DFT results

When Co3O4Sr in P4/mmm is calculated with r2SCAN (remark: doubtful), the elastic tensor component C44 is 20.21 GPa, the highest zone-center phonon frequency of the computed cell is 584.9 1/cm, the Poisson's ratio (Voigt–Reuss–Hill average) is 0.302, the longitudinal sound velocity v_l (polycrystalline) is 5.372 km s⁻¹, the shear sound speed (polycrystalline) is 2.862 km s⁻¹ and the Debye characteristic temperature from elastic data is 399.9 K. We ran PET-OMat-S (machine-learned potential) on Mn6Nb7 in R-3m and found that its elastic tensor component C44 is 47.57 GPa, its Poisson's ratio (Voigt–Reuss–Hill average) is 0.377, its longitudinal sound velocity v_l (polycrystalline) is 5.286 km s⁻¹, its shear sound speed (polycrystalline) is 2.346 km s⁻¹ and its Debye characteristic temperature from elastic data is 319.6 K. When Al2BiSb in I-42d is calculated with PET-OMAD-S (machine-learned potential), the elastic tensor component C44 is 34.41 GPa, the Poisson's ratio (Voigt–Reuss–Hill average) is 0.262, the longitudinal sound velocity v_l (polycrystalline) is 3.933 km s⁻¹, the shear sound speed (polycrystalline) is 2.235 km s⁻¹ and the Debye characteristic temperature from elastic data is 236.8 K. We ran SevenNet-0 (machine-learned potential) on AuFe4Ti5 in P4/mmm and found that its elastic tensor component C44 is 17.17 GPa, its Poisson's ratio (Voigt–Reuss–Hill average) is 0.415, its longitudinal sound velocity v_l (polycrystalline) is 4.859 km s⁻¹, its shear sound speed (polycrystalline) is 1.849 km s⁻¹ and its Debye characteristic temperature from elastic data is 259.6 K. We ran PET-MAD-S 1.6 (machine-learned potential) on IrPtW2 in P4/mmm and found that its elastic tensor component C44 is 162.0 GPa, its Poisson's ratio (Voigt–Reuss–Hill average) is 0.263, its longitudinal sound velocity v_l (polycrystalline) is 4.920 km s⁻¹, its shear sound speed (polycrystalline) is 2.789 km s⁻¹ and its Debye characteristic temperature from elastic data is 373.6 K. We ran EAM (force field) on NiPt2W in I-4m2 (remark: doubtful: it relaxed to a cell whose proportions differ from the given one's by over 8%) and found that its elastic tensor component C44 is 92.31 GPa, its Poisson's ratio (Voigt–Reuss–Hill average) is 0.425, its longitudinal sound velocity v_l (polycrystalline) is 3.858 km s⁻¹, its shear sound speed (polycrystalline) is 1.389 km s⁻¹ and its Debye characteristic temperature from elastic data is 192.5 K. When BiCuIn2Se2 in I-4m2 is calculated with PBEsol, the elastic tensor component C44 is 17.50 GPa, the Poisson's ratio (Voigt–Reuss–Hill average) is 0.364, the longitudinal sound velocity v_l (polycrystalline) is 3.295 km s⁻¹, the shear sound speed (polycrystalline) is 1.522 km s⁻¹ and the Debye characteristic temperature from elastic data is 167.6 K. We ran PBEsol on Co2Ir in Fd-3m and found that its elastic tensor component C44 is 98.70 GPa, its highest spin moment of any atom is 1.810 μ_B, its Poisson's ratio (Voigt–Reuss–Hill average) is 0.344, its longitudinal sound velocity v_l (polycrystalline) is 5.228 km s⁻¹, its shear sound speed (polycrystalline) is 2.548 km s⁻¹ and its Debye characteristic temperature from elastic data is 374.8 K. When NbPdGe in P63mc is calculated with PET-MAD-S 1.6 (machine-learned potential), the elastic tensor component C44 is 66.94 GPa, the Poisson's ratio (Voigt–Reuss–Hill average) is 0.353, the longitudinal sound velocity v_l (polycrystalline) is 4.902 km s⁻¹, the shear sound speed (polycrystalline) is 2.337 km s⁻¹ and the Debye characteristic temperature from elastic data is 309.7 K. We ran PBEsol on Cl6CsNaW in P312 and found that its elastic tensor component C44 is 5.91 GPa, its Poisson's ratio (Voigt–Reuss–Hill average) is 0.373, its longitudinal sound velocity v_l (polycrystalline) is 2.307 km s⁻¹, its shear sound speed (polycrystalline) is 1.039 km s⁻¹ and its Debye characteristic temperature from elastic data is 108.6 K. When SrCa2P2 in P-3m1 is calculated with PET-OMAD-S (machine-learned potential), the elastic tensor component C44 is 34.84 GPa, the Poisson's ratio (Voigt–Reuss–Hill average) is 0.264, the longitudinal sound velocity v_l (polycrystalline) is 5.108 km s⁻¹, the shear sound speed (polycrystalline) is 2.892 km s⁻¹ and the Debye characteristic temperature from elastic data is 316.6 K. When Sr2Zn in I4/mmm is calculated with PBEsol, the elastic tensor component C44 is 13.99 GPa, the ħω_p (directional average) is 3.823 eV, the in-plane Drude plasma frequency is 3.860 eV, the free-carrier plasma energy in the c direction is 3.748 eV, the mean ρ_0 × λ over crystal directions is 18.97 10⁻¹⁶ Ω m² and the basal-plane ρλ is 17.79 10⁻¹⁶ Ω m². When AuV4 in I4/m is calculated with PET-OMAD-S (machine-learned potential), the elastic tensor component C44 is 69.06 GPa, the Poisson's ratio (Voigt–Reuss–Hill average) is 0.332, the longitudinal sound velocity v_l (polycrystalline) is 5.352 km s⁻¹, the shear sound speed (polycrystalline) is 2.683 km s⁻¹ and the Debye characteristic temperature from elastic data is 375.5 K. When HfN2Sn2Zr3 in P3m1 is calculated with MACE-MPA-0 (machine-learned potential), the elastic tensor component C44 is 88.15 GPa, the Poisson's ratio (Voigt–Reuss–Hill average) is 0.300, the longitudinal sound velocity v_l (polycrystalline) is 5.535 km s⁻¹, the shear sound speed (polycrystalline) is 2.957 km s⁻¹ and the Debye characteristic temperature from elastic data is 380.6 K. When AuNi2Sn in P4/mmm is calculated with PET-OMat-S (machine-learned potential), the elastic tensor component C44 is 70.58 GPa, the Poisson's ratio (Voigt–Reuss–Hill average) is 0.367, the longitudinal sound velocity v_l (polycrystalline) is 4.077 km s⁻¹, the shear sound speed (polycrystalline) is 1.869 km s⁻¹ and the Debye characteristic temperature from elastic data is 255.1 K. When Ba3Fe2NbO9 in P-3m1 is calculated with r2SCAN (remark: doubtful), the elastic tensor component C44 is 65.30 GPa and the Poisson's ratio (Voigt–Reuss–Hill average) is 0.298. We ran SevenNet-l3i5 (machine-learned potential) on Fe4Ni2GaPb in P-4m2 and found that its elastic tensor component C44 is 63.96 GPa, its Poisson's ratio (Voigt–Reuss–Hill average) is 0.384, its longitudinal sound velocity v_l (polycrystalline) is 4.147 km s⁻¹, its shear sound speed (polycrystalline) is 1.800 km s⁻¹ and its Debye characteristic temperature from elastic data is 257.1 K. When Al3N8Sc5 in R-3m is calculated with PET-MAD-S 1.6 (machine-learned potential), the elastic tensor component C44 is 156.8 GPa, the Poisson's ratio (Voigt–Reuss–Hill average) is 0.195, the longitudinal sound velocity v_l (polycrystalline) is 10.10 km s⁻¹, the shear sound speed (polycrystalline) is 6.215 km s⁻¹ and the Debye characteristic temperature from elastic data is 943.5 K. When FePt5Zn4 in P4/mmm is calculated with PBEsol, the elastic tensor component C44 is 95.68 GPa, the Poisson's ratio (Voigt–Reuss–Hill average) is 0.334, the longitudinal sound velocity v_l (polycrystalline) is 4.487 km s⁻¹, the shear sound speed (polycrystalline) is 2.242 km s⁻¹ and the Debye characteristic temperature from elastic data is 311.7 K. We ran PBEsol on CaPt2Zr in P4/mmm and found that its elastic tensor component C44 is 35.91 GPa, its ħω_p (directional average) is 5.074 eV, its in-plane Drude plasma frequency is 5.335 eV, its free-carrier plasma energy in the c direction is 4.505 eV, its mean ρ_0 × λ over crystal directions is 11.90 10⁻¹⁶ Ω m² and its basal-plane ρλ is 11.60 10⁻¹⁶ Ω m². We ran MACE-MPA-0 (machine-learned potential) on AgAuTi4 in P4/mmm and found that its elastic tensor component C44 is 76.77 GPa, its Poisson's ratio (Voigt–Reuss–Hill average) is 0.339, its longitudinal sound velocity v_l (polycrystalline) is 4.861 km s⁻¹, its shear sound speed (polycrystalline) is 2.397 km s⁻¹ and its Debye characteristic temperature from elastic data is 310.6 K. When Cd6Te7Zn in R3m is calculated with Stillinger-Weber (force field), the elastic tensor component C44 is 17.44 GPa, the Poisson's ratio (Voigt–Reuss–Hill average) is 0.305, the longitudinal sound velocity v_l (polycrystalline) is 3.482 km s⁻¹, the shear sound speed (polycrystalline) is 1.845 km s⁻¹ and the Debye characteristic temperature from elastic data is 191.2 K. When CuGaO6Si2 in R3 is calculated with MACE-MPA-0 (machine-learned potential), the elastic tensor component C44 is 12.07 GPa, the highest zone-center phonon frequency of the computed cell is 716.6 1/cm and the Poisson's ratio (Voigt–Reuss–Hill average) is 0.382. When Ni4BGe in P4/mmm (on the lattice of Ni4BSi) is calculated with PET-OMat-S (machine-learned potential), the elastic tensor component C44 is 27.05 GPa, the Poisson's ratio (Voigt–Reuss–Hill average) is 0.401, the longitudinal sound velocity v_l (polycrystalline) is 6.005 km s⁻¹, the shear sound speed (polycrystalline) is 2.445 km s⁻¹ and the Debye characteristic temperature from elastic data is 371.4 K. We ran MACE-MPA-0 (machine-learned potential) on CuInNiPd in I-4m2 and found that its elastic tensor component C44 is 72.35 GPa, its Poisson's ratio (Voigt–Reuss–Hill average) is 0.358, its longitudinal sound velocity v_l (polycrystalline) is 4.407 km s⁻¹, its shear sound speed (polycrystalline) is 2.071 km s⁻¹ and its Debye characteristic temperature from elastic data is 283.6 K. When Ac2MgO4 in I4/mmm is calculated with SevenNet-0 (machine-learned potential), the elastic tensor component C44 is 58.85 GPa, the Poisson's ratio (Voigt–Reuss–Hill average) is 0.297, the longitudinal sound velocity v_l (polycrystalline) is 4.868 km s⁻¹, the shear sound speed (polycrystalline) is 2.617 km s⁻¹ and the Debye characteristic temperature from elastic data is 352.7 K. We ran PET-MAD-S 1.6 (machine-learned potential) on Mg2S4Se3Zn5 in R3m and found that its elastic tensor component C44 is 22.01 GPa, its Poisson's ratio (Voigt–Reuss–Hill average) is 0.312, its longitudinal sound velocity v_l (polycrystalline) is 4.965 km s⁻¹, its shear sound speed (polycrystalline) is 2.597 km s⁻¹ and its Debye characteristic temperature from elastic data is 309.6 K. We ran MACE-MPA-0 (machine-learned potential) on C2P2Ta3Ti in P3m1 and found that its elastic tensor component C44 is 170.8 GPa, its Poisson's ratio (Voigt–Reuss–Hill average) is 0.264, its longitudinal sound velocity v_l (polycrystalline) is 6.372 km s⁻¹, its shear sound speed (polycrystalline) is 3.607 km s⁻¹ and its Debye characteristic temperature from elastic data is 506.6 K. We ran PET-OMat-S (machine-learned potential) on V2CrMn3 in R-3m and found that its elastic tensor component C44 is 57.27 GPa, its Poisson's ratio (Voigt–Reuss–Hill average) is 0.369, its longitudinal sound velocity v_l (polycrystalline) is 6.324 km s⁻¹, its shear sound speed (polycrystalline) is 2.885 km s⁻¹ and its Debye characteristic temperature from elastic data is 423.0 K. When Cu3NaO2 in P-3m1 is calculated with PBEsol, the elastic tensor component C44 is 3.55 GPa. When YRh2PtB in P4/mmm is calculated with PET-OMat-S (machine-learned potential), the elastic tensor component C44 is 46.82 GPa, the Poisson's ratio (Voigt–Reuss–Hill average) is 0.329, the longitudinal sound velocity v_l (polycrystalline) is 4.982 km s⁻¹, the shear sound speed (polycrystalline) is 2.516 km s⁻¹ and the Debye characteristic temperature from elastic data is 339.4 K. When CuH6IrK2 in P-3m1 is calculated with MACE-MPA-0+D3(BJ) (machine-learned potential), the elastic tensor component C44 is 5.45 GPa and the Poisson's ratio (Voigt–Reuss–Hill average) is 0.296.